Q: What does r²SCAN give for Zr3PtS6Se2 (space group R-3m)?
A: The unit cell volume (hexagonal axes) is 844.2 Å³ and the number of formula units Z is 3.

Task: estimate the r²SCAN result for W4SrGe (space group I4/mmm).
Answer: volume of the conventional unit cell 453.8 Å³ and number of formula units Z 4

Q: What does LAK give for Na2AlBC2 (space group P-6m2)?
A: The volume of the unit cell is 74.48 Å³ and the number of formula units Z is 1.

Task: estimate the LAK result for Heusler HfNi2Al (space group Fm-3m).
Answer: volume of the unit cell (16 atoms) 227.6 Å³ and volume per atom 14.23 Å³

Task: estimate the HSE result for TiHfGe2C4 (space group P3m1).
Answer: volume of the conventional unit cell 106.0 Å³, number of formula units Z 1 and volume per atom 13.26 Å³

Task: estimate the GGA-PBEsol result for Co3Ta2 (space group Fdd2).
Answer: conventional cell volume (Z = 8) 519.4 Å³

Task: estimate the r²SCAN result for TaNbMo2C2N2 (space group P3m1).
Answer: unit cell volume 84.16 Å³ and number of atoms in the cell 8

Task: estimate the GGA-PBE result for TaC (space group F-43m).
Answer: unit cell volume 112.7 Å³ and number of atoms in the cell 8

Task: estimate the LDA result for iridium(III) sulfide (space group Pbcn).
Answer: unit-cell volume 304.2 Å³ and number of formula units Z 4

Task: estimate the r²SCAN result for TiWSi4 (space group F222).
Answer: volume of the conventional unit cell 327.7 Å³ and number of atoms in the cell 24

Q: What does r2SCAN+D4 give for delafossite copper aluminum oxide (space group R-3m)?
A: The cell volume V (hexagonal axes, 12 atoms) is 117.7 Å³.

Task: estimate the LDA result for Al3BN4 (space group P-6m2) (remark: doubtful: it relaxed to a cell whose proportions differ from the given one's by over 8%).
Answer: cell volume V (8 atoms) 88.15 Å³

Task: estimate the SOGGA result for Zn3CdS3Se (space group R3m).
Answer: cell volume V (hexagonal axes) 506.8 Å³ and number of formula units Z 3

Q: What does r²SCAN give for Nb4Ni (space group C2/m)?
A: The volume of the unit cell is 164.9 Å³, the number of formula units Z is 2 and the volume per atom is 16.49 Å³.

Task: estimate the PET-MAD-S 1.6 (machine-learned potential) result for AlRhTaTi (space group P4mm).
Answer: unit-cell volume 62.21 Å³ and number of formula units Z 1

Q: What does GGA-PBEsol give for ordered Hf0.5Zr0.5O2 (space group Pc)?
A: The unit cell volume is 132.7 Å³ and the number of atoms in the cell is 12.

Task: estimate the PBE+D3(BJ) result for CdI2-type hafnium disulfide.
Answer: volume of the unit cell (3 atoms) 64.53 Å³

Q: What does MS-B86bl give for Pd2RhSc (space group P4/mmm)?
A: The volume of the conventional unit cell is 61.64 Å³, the number of formula units Z is 1 and the volume per atom is 15.41 Å³.

Q: What does GGA-PBEsol give for InZnCsBr6 (space group P312)?
A: The unit cell volume (9 atoms) is 327.1 Å³ and the volume per atom is 36.35 Å³.

Task: estimate the r2SCAN+U result for ferric titanate (space group Cmc2_1).
Answer: volume of the conventional unit cell (32 atoms) 366.1 Å³

Q: What does r2SCAN+U give for TaTiSr2O6 (space group P-1)?
A: The volume of the conventional unit cell is 127.3 Å³ and the number of formula units Z is 1.

Q: What does GGA-PBE give for cubic lithium bismuthide (space group Fm-3m)?
A: The unit-cell volume (16 atoms) is 304.0 Å³ and the volume per atom is 19.00 Å³.

Q: What does r²SCAN give for Zn7STe6 (space group I-4m2)?
A: The volume of the conventional unit cell (Z = 2) is 759.6 Å³.

Task: estimate the MACE-MPA-0+D3(BJ) (machine-learned potential) result for spinel cadmium indate.
Answer: conventional cell volume (56 atoms) 794.0 Å³ and volume per atom 14.18 Å³